cubic LiYRuH6 (F-43m)
functional: r²SCAN
electron effective mass for density of states calculations: 1.4 m_e
conduction-band effective DOS at 300 K: 4.1e+19 per cm³
spacing of the two lowest CBs: 1.58 eV
hole effective mass: 13 m_e
m_h* (DOS): 35 m_e
effective density of states for holes at T = 300 K: 5.2e+21 per cm³

monoclinic CsRb2Pb2Br7 (C2/m)
functional: r²SCAN+rVV10
electron effective mass for density of states calculations: 0.94 m_e
conduction-band effective DOS at 300 K: 2.3e+19 per cm³
spacing of the two lowest CBs: 0.00 eV
hole effective mass: 0.34 m_e
m_h* (DOS): 0.63 m_e
effective density of states for holes at T = 300 K: 1.3e+19 per cm³

orthorhombic Dy2TiO5 (Pnma)
functional: r²SCAN
electron effective mass for density of states calculations: 5.0 m_e
conduction-band effective DOS at 300 K: 2.8e+20 per cm³
spacing of the two lowest CBs: 0.00 eV
hole effective mass: 2.1 m_e
m_h* (DOS): 6.7 m_e
effective density of states for holes at T = 300 K: 4.4e+20 per cm³

K2NpGeTe4 (P2/m)
functional: r²SCAN+rVV10
electron effective mass for density of states calculations: 15 m_e
conduction-band effective DOS at 300 K: 1.4e+21 per cm³
spacing of the two lowest conduction bands in the spin channel of the CBM: 0.00 eV
hole effective mass: 1.1 m_e
m_h* (DOS): 2.2 m_e
effective density of states for holes at T = 300 K: 8.3e+19 per cm³

monoclinic AgUBr5 (C2/c)
functional: r²SCAN+rVV10
electron effective mass for density of states calculations: 19 m_e
conduction-band effective DOS at 300 K: 2.1e+21 per cm³
spacing of the two lowest conduction bands in the spin channel of the CBM: 0.00 eV
opposite-spin CB edge relative to the overall CB minimum: 0.78 eV
hole effective mass: 6.1 m_e
hole eff. mass (in-plane): 4.3 m_e

hexagonal lithium iodide (P6_3/mmc)
functional: r²SCAN+rVV10
electron effective mass for density of states calculations: 1.6 m_e
conduction-band effective DOS at 300 K: 5.1e+19 per cm³
spacing of the two lowest CBs: 0.02 eV
hole effective mass: 1.7 m_e
m_h* (DOS): 4.9 m_e
effective density of states for holes at T = 300 K: 2.7e+20 per cm³

triclinic (C6H18N2)Cl2 (P-1)
functional: r²SCAN+rVV10
electron effective mass for density of states calculations: 1.3 m_e
conduction-band effective DOS at 300 K: 3.9e+19 per cm³
spacing of the two lowest CBs: 0.89 eV
hole effective mass: 9.1 m_e
m_h* (DOS): 18 m_e
effective density of states for holes at T = 300 K: 1.9e+21 per cm³

orthorhombic BaCaZnTe3 (Cmcm)
functional: r²SCAN+rVV10
electron effective mass for density of states calculations: 0.45 m_e
conduction-band effective DOS at 300 K: 7.6e+18 per cm³
spacing of the two lowest CBs: 0.26 eV
hole effective mass: 0.59 m_e
m_h* (DOS): 0.70 m_e
effective density of states for holes at T = 300 K: 1.5e+19 per cm³

C6H6AgClN4O4 (P-1)
functional: r²SCAN+rVV10
electron effective mass for density of states calculations: 4.6 m_e
conduction-band effective DOS at 300 K: 2.5e+20 per cm³
spacing of the two lowest CBs: 0.07 eV
hole effective mass: 3.6 m_e
m_h* (DOS): 6.3 m_e
effective density of states for holes at T = 300 K: 4e+20 per cm³

CdNbO3F (P21/m)
functional: r²SCAN
electron effective mass for density of states calculations: 2.7 m_e
conduction-band effective DOS at 300 K: 1.1e+20 per cm³
spacing of the two lowest CBs: 0.11 eV
hole effective mass: 4.7 m_e
m_h* (DOS): 12 m_e
effective density of states for holes at T = 300 K: 9.9e+20 per cm³

monoclinic C4H5N5O2 (P2_1/c)
functional: r²SCAN+rVV10
electron effective mass for density of states calculations: 6.9 m_e
conduction-band effective DOS at 300 K: 4.5e+20 per cm³
spacing of the two lowest CBs: 0.00 eV
hole effective mass: 23 m_e
m_h* (DOS): 11 m_e
effective density of states for holes at T = 300 K: 9.3e+20 per cm³

trigonal Ba3PbSn2O9 (P-3m1)
functional: r²SCAN
electron effective mass for density of states calculations: 0.13 m_e
conduction-band effective DOS at 300 K: 1.1e+18 per cm³
spacing of the two lowest CBs: 4.72 eV
hole effective mass: 2.1 m_e
m_h* (DOS): 6.6 m_e
effective density of states for holes at T = 300 K: 4.3e+20 per cm³

orthorhombic Na2MgF4 (Pbam)
functional: r²SCAN
electron effective mass for density of states calculations: 0.58 m_e
conduction-band effective DOS at 300 K: 1.1e+19 per cm³
spacing of the two lowest CBs: 1.36 eV
hole effective mass: 7.3 m_e
m_h* (DOS): 8.3 m_e
effective density of states for holes at T = 300 K: 6e+20 per cm³

monoclinic Pb2O(OH)I (C2/m)
functional: r²SCAN+rVV10
electron effective mass for density of states calculations: 0.72 m_e
conduction-band effective DOS at 300 K: 1.5e+19 per cm³
spacing of the two lowest CBs: 0.43 eV
hole effective mass: 1.0 m_e
m_h* (DOS): 4.4 m_e
effective density of states for holes at T = 300 K: 2.3e+20 per cm³

tetragonal Rb2ZnSnTe4 (I-42m)
functional: r²SCAN+rVV10
electron effective mass for density of states calculations: 0.34 m_e
conduction-band effective DOS at 300 K: 5.1e+18 per cm³
spacing of the two lowest CBs: 2.26 eV
hole effective mass: 0.81 m_e
m_h* (DOS): 2.6 m_e
effective density of states for holes at T = 300 K: 1.1e+20 per cm³

Ca2ScTaN4 (P2/m)
functional: r²SCAN
electron effective mass for density of states calculations: 0.39 m_e
conduction-band effective DOS at 300 K: 6.1e+18 per cm³
spacing of the two lowest CBs: 2.32 eV
hole effective mass: 0.48 m_e
m_h* (DOS): 0.50 m_e
effective density of states for holes at T = 300 K: 9e+18 per cm³

double perovskite Sr2CoNbO6 (Fm-3m)
functional: r²SCAN+U
electron effective mass for density of states calculations: 4.8 m_e
conduction-band effective DOS at 300 K: 2.7e+20 per cm³
spacing of the two lowest CBs: 0.00 eV
hole effective mass: 3.9 m_e
m_h* (DOS): 17 m_e
effective density of states for holes at T = 300 K: 1.7e+21 per cm³

Ba3SrTa2O9 (P-3m1)
functional: r²SCAN
electron effective mass for density of states calculations: 2.0 m_e
conduction-band effective DOS at 300 K: 7.2e+19 per cm³
spacing of the two lowest CBs: 0.02 eV
hole effective mass: 2.9 m_e
m_h* (DOS): 8.8 m_e
effective density of states for holes at T = 300 K: 6.5e+20 per cm³

K2GeSeS2 (C2/m)
functional: r²SCAN+rVV10
electron effective mass for density of states calculations: 1.0 m_e
conduction-band effective DOS at 300 K: 2.6e+19 per cm³
spacing of the two lowest CBs: 0.85 eV
hole effective mass: 1.8 m_e
m_h* (DOS): 1.9 m_e
effective density of states for holes at T = 300 K: 6.5e+19 per cm³

rhombohedral CsCrF6 (R-3m)
functional: r²SCAN+U
electron effective mass for density of states calculations: 15 m_e
conduction-band effective DOS at 300 K: 1.5e+21 per cm³
spacing of the two lowest conduction bands in the spin channel of the CBM: 0.00 eV
opposite-spin CB edge relative to the overall CB minimum: 0.87 eV
hole effective mass: 16 m_e
m_h* (DOS): 14 m_e

trigonal CsNp(PO4)2 (P-3)
functional: r²SCAN
electron effective mass for density of states calculations: 14 m_e
conduction-band effective DOS at 300 K: 1.3e+21 per cm³
spacing of the two lowest conduction bands in the spin channel of the CBM: 0.00 eV
opposite-spin CB edge relative to the overall CB minimum: 0.57 eV
hole effective mass: 33 m_e
m_h* (DOS): 9.9 m_e

Cd5TeSe4 (P3m1)
functional: r²SCAN+rVV10
electron effective mass for density of states calculations: 0.099 m_e
conduction-band effective DOS at 300 K: 7.8e+17 per cm³
spacing of the two lowest CBs: 0.43 eV
hole effective mass: 0.80 m_e
m_h* (DOS): 1.2 m_e
effective density of states for holes at T = 300 K: 3.2e+19 per cm³

rhombohedral EuGa2As2O7 (R32)
functional: r²SCAN
electron effective mass for density of states calculations: 3.6 m_e
conduction-band effective DOS at 300 K: 1.7e+20 per cm³
spacing of the two lowest conduction bands in the spin channel of the CBM: 0.77 eV
opposite-spin CB edge relative to the overall CB minimum: 0.05 eV
energy separation to the next valence band of the same spin: 0.00 eV

CsPb(BF4)Cl2 (P-4m2)
functional: r²SCAN
electron effective mass for density of states calculations: 2.9 m_e
conduction-band effective DOS at 300 K: 1.2e+20 per cm³
spacing of the two lowest CBs: 0.13 eV
hole effective mass: 0.64 m_e
m_h* (DOS): 1.2 m_e
effective density of states for holes at T = 300 K: 3.5e+19 per cm³

Rb2AgCdF6 (I4/mmm)
functional: r²SCAN
electron effective mass for density of states calculations: 6.5 m_e
conduction-band effective DOS at 300 K: 4.2e+20 per cm³
spacing of the two lowest conduction bands in the spin channel of the CBM: 3.52 eV
hole effective mass: 1.2 m_e
m_h* (DOS): 1.4 m_e
effective density of states for holes at T = 300 K: 4.1e+19 per cm³

orthorhombic CaGeF4 (Amm2)
functional: r²SCAN
electron effective mass for density of states calculations: 0.59 m_e
conduction-band effective DOS at 300 K: 1.1e+19 per cm³
spacing of the two lowest CBs: 1.80 eV
hole effective mass: 3.2 m_e
m_h* (DOS): 3.5 m_e
effective density of states for holes at T = 300 K: 1.7e+20 per cm³

triclinic C17H15BrO3 (P-1)
functional: r²SCAN+rVV10
electron effective mass for density of states calculations: 14 m_e
conduction-band effective DOS at 300 K: 1.3e+21 per cm³
spacing of the two lowest CBs: 0.00 eV
hole effective mass: 9.8 m_e
m_h* (DOS): 8.2 m_e
effective density of states for holes at T = 300 K: 5.9e+20 per cm³

trigonal FrMo(SO4)2 (P-3)
functional: r²SCAN+U
electron effective mass for density of states calculations: 9.0 m_e
conduction-band effective DOS at 300 K: 6.8e+20 per cm³
spacing of the two lowest conduction bands in the spin channel of the CBM: 0.02 eV
opposite-spin CB edge relative to the overall CB minimum: 0.13 eV
hole effective mass: 16 m_e
m_h* (DOS): 14 m_e

trigonal Ba3Ti2VO8 (P-3m1)
functional: r²SCAN+U
electron effective mass for density of states calculations: 5.3 m_e
conduction-band effective DOS at 300 K: 3.1e+20 per cm³
spacing of the two lowest conduction bands in the spin channel of the CBM: 0.01 eV
hole effective mass: 8.4 m_e
m_h* (DOS): 11 m_e
effective density of states for holes at T = 300 K: 9.3e+20 per cm³

monoclinic Ca2MgSb2 (P2_1/c)
functional: r²SCAN+rVV10
electron effective mass for density of states calculations: 1.2 m_e
conduction-band effective DOS at 300 K: 3.5e+19 per cm³
spacing of the two lowest CBs: 0.00 eV
hole effective mass: 0.37 m_e
m_h* (DOS): 0.49 m_e
effective density of states for holes at T = 300 K: 8.6e+18 per cm³

monoclinic K2NdPmS4 (P2/m)
functional: r²SCAN+rVV10
electron effective mass for density of states calculations: 1.2 m_e
conduction-band effective DOS at 300 K: 3.3e+19 per cm³
spacing of the two lowest CBs: 0.01 eV
hole effective mass: 0.92 m_e
m_h* (DOS): 1.7 m_e
effective density of states for holes at T = 300 K: 5.6e+19 per cm³

trigonal SnAs4Se7 (P-3m1)
functional: r²SCAN+rVV10
electron effective mass for density of states calculations: 0.26 m_e
conduction-band effective DOS at 300 K: 3.4e+18 per cm³
spacing of the two lowest CBs: 0.24 eV
hole effective mass: 0.59 m_e
m_h* (DOS): 2.7 m_e
effective density of states for holes at T = 300 K: 1.1e+20 per cm³